{"compound": "Pd3Ag2Cu2", "space_group": "C2/m", "method": "r²SCAN", "cell volume (Z = 2) [Å³]": 204.7}